Compound; Symmetry; Method; Result
Mo2Cu3O9; P-1, #2; HSE06; "volume of the conventional unit cell (Z = 2) 395.1 Å³; volume per atom 14.11 Å³"
Rh3Ge2; Cmcm, #63; PBEsol; "conventional cell volume 287.8 Å³; number of atoms in the cell 20"